Simulation summary

* orthorhombic PtNiGeSi in No. 31: PBE conventional cell volume 117.3 Å³, number of atoms in the cell 8, volume per atom 14.67 Å³
* cubic Ba2SrMnO6 in No. 225: PBEsol unit cell volume 578.7 Å³, number of atoms in the cell 40, volume per atom 14.47 Å³
* cubic NiSi2 (nickel disilicide) in No. 225: PET-OMAD-S (machine-learned potential) volume of the unit cell (Z = 4) 157.0 Å³
* trigonal InGeS3 in No. 162: r²SCAN+rVV10 cell volume V 224.9 Å³, number of formula units Z 2
* tetragonal Cd4SnSe5 in No. 139: BEEF-vdW unit cell volume 503.0 Å³, number of atoms in the cell 20
* orthorhombic TiTa5NiPt in No. 25: r2SCAN unit cell volume 132.0 Å³, number of formula units Z 1, volume per atom 16.50 Å³
* MgCu2-type ZrZn2: r2SCAN volume of the conventional unit cell (24 atoms) 397.7 Å³
* rhombohedral Ca3NiMnO6 in No. 167: PBEsol (remark: not the ground state) unit cell volume (hexagonal axes) 742.9 Å³, number of formula units Z 6
* monoclinic HfPd5 in No. 12: r2SCAN volume of the conventional unit cell 186.7 Å³, number of atoms in the cell 12, volume per atom 15.56 Å³
* In2Al2As2SbP in Pm: PET-MAD-S 1.6+D3(BJ) (machine-learned potential) unit cell volume 208.1 Å³, number of atoms in the cell 8
* hexagonal Zr3In2Ga3 in No. 187: PET-OMat-S (machine-learned potential) unit cell volume (8 atoms) 171.3 Å³
* trigonal Li2HfF6 (lithium hexafluorohafnate) in No. 162: PBE conventional cell volume 102.3 Å³, number of atoms in the cell 9